Calculated properties

Within SevenNet-0 (machine-learned potential), Zr2CO [Imma] is found to have a cell volume (Z = 8) of 406.5 Å³.